Calculated properties

compound, symmetry, system, theory, remark, result
monoclinic Cd4Hg2S3TeSe2, "Cm, no. 8", "(001) biaxial strain, ε = -2.4%", PBEsol, -, energy relative to the unstrained structure 8.384 meV atom⁻¹; mean in-plane stress (negative in compression) -2.043 GPa
stannite-type Cu2HgGeS4, -, "(110) biaxial strain, ε = +1%", PBEsol, -, energy relative to the unstrained structure 1.647 meV atom⁻¹; mean in-plane stress (negative in compression) 1.343 GPa
Ga2AlNP2, I-4m2, -3.6% biaxial strain in the (001) plane, PBEsol, -, energy relative to the unstrained structure 23.96 meV atom⁻¹; mean in-plane stress (negative in compression) -6.375 GPa
tetragonal FeAlSn, "I4mm, no. 107", "(001) biaxial strain, ε = +2.25%", PBEsol, doubtful, energy relative to the unstrained structure 6.955 meV atom⁻¹
magnesite (magnesium carbonate), -, -3% [1-100] uniaxial strain, PET-OMat-S+D3(BJ) (machine-learned potential), -, "energy relative to the unstrained structure 6.066 meV atom⁻¹; uniaxial stress (+ tensile, − compressive) -6.666 GPa"
tetragonal Fe6PtPdNi2, "P4mm, no. 99", "(001) biaxial strain, ε = -1.5%", MACE-MPA-0 (machine-learned potential), -, energy relative to the unstrained structure 1.263 meV atom⁻¹; mean in-plane stress (negative in compression) -1.080 GPa
tetragonal zinc germanium dinitride, "I-42d, no. 122", "(001) biaxial strain, ε = +0.5%", PBEsol, -, energy relative to the unstrained structure 0.282 meV atom⁻¹; mean in-plane stress (negative in compression) 1.139 GPa
tetragonal VW4Ge3, "I4/mcm, no. 140", "(001) biaxial strain, ε = +0.75%", r2SCAN, -, energy relative to the unstrained structure 2.329 meV atom⁻¹; mean in-plane stress (negative in compression) 3.444 GPa
post-perovskite CaPtO3, -, +0.75% [100]/[010] shear strain, PET-OMAD-S (machine-learned potential), -, energy relative to the unstrained structure 0.166 meV atom⁻¹; shear component of the stress tensor 0.610 GPa
triclinic C4H5NO4Se, "P-1, no. 2", +1.6% [010] uniaxial strain, rVV10, doubtful: a label or description may not fit the structure that was computed, "energy relative to the unstrained structure 0.067 meV atom⁻¹; uniaxial stress (+ tensile, − compressive) 0.118 GPa"
triclinic As2OSeS, "P1, no. 1", "(010) biaxial strain, ε = -0.8%", PET-MAD-S 1.6+D3(BJ) (machine-learned potential), -, energy relative to the unstrained structure 0.326 meV atom⁻¹; mean in-plane stress (negative in compression) -0.297 GPa
rhombohedral SrLaAsS, "R3m, no. 160", +3.6% [11-20]/[0001] shear strain, r2SCAN, -, energy relative to the unstrained structure 4.970 meV atom⁻¹; shear component of the stress tensor 1.522 GPa
rhombohedral Al8PAs5Sb2, "R3m, no. 160", "(11-20) biaxial strain, ε = -0.5%", PET-OMat-S (machine-learned potential), -, energy relative to the unstrained structure 0.549 meV atom⁻¹; mean in-plane stress (negative in compression) -0.695 GPa
beta-InSe, P63/mmc, -1% uniaxial strain along [11-20], PET-OMAD-S+D3(BJ) (machine-learned potential), -, "energy relative to the unstrained structure 0.504 meV atom⁻¹; uniaxial stress (+ tensile, − compressive) -0.568 GPa"
Ga4AlN2As3, R3m, +1% biaxial strain in the (0001) plane, PET-MAD-S 1.6 (machine-learned potential), -, energy relative to the unstrained structure 2.015 meV atom⁻¹; mean in-plane stress (negative in compression) 1.821 GPa
CsAlSeS, Ama2, "+1% uniaxial strain along [001], other dimensions held", PBEsol, -, "energy relative to the unstrained structure 0.174 meV atom⁻¹; uniaxial stress (+ tensile, − compressive) 0.158 GPa"
monoclinic RbNaZnS2, "C2/c, no. 15", +3.6% [010]/[100] shear strain, PBEsol, -, energy relative to the unstrained structure 1.347 meV atom⁻¹; shear component of the stress tensor 0.479 GPa
monoclinic Cu2HfSSe2, "C2/m, no. 12", +1.2% [010] uniaxial strain, PBEsol, -, "energy relative to the unstrained structure 0.791 meV atom⁻¹; uniaxial stress (+ tensile, − compressive) 1.124 GPa"
rhombohedral In4NP3, "R3m, no. 160", "(0001) biaxial strain, ε = +1%", r2SCAN, -, energy relative to the unstrained structure 2.090 meV atom⁻¹; mean in-plane stress (negative in compression) 1.441 GPa
rhombohedral MgLa2GeO6, "R-3, no. 148", "(0001) in-plane biaxial strain of -3%, no out-of-plane cell relaxation", PBEsol, doubtful: two programs disagree under PBEsol, energy relative to the unstrained structure 28.98 meV atom⁻¹
hexagonal SnSSe, "P6_3mc, no. 186", "(0001) biaxial strain, ε = +3%", LDA, -, energy relative to the unstrained structure 17.04 meV atom⁻¹; mean in-plane stress (negative in compression) 3.728 GPa
tetragonal BaCu2O2, "I4_1/amd, no. 141", +3% [001] uniaxial strain, r2SCAN, -, "energy relative to the unstrained structure 4.071 meV atom⁻¹; uniaxial stress (+ tensile, − compressive) 2.645 GPa"
trigonal RuIr, "P-3m1, no. 164", "(0001) biaxial strain, ε = -3%", MACE-MPA-0 (machine-learned potential), -, energy relative to the unstrained structure 73.28 meV atom⁻¹; mean in-plane stress (negative in compression) -29.42 GPa
tetragonal niobium monoarsenide, "I4_1md, no. 109", +1.8% [100]/[001] shear strain, PET-MAD-S 1.6 (machine-learned potential), -, energy relative to the unstrained structure 1.513 meV atom⁻¹; shear component of the stress tensor 1.606 GPa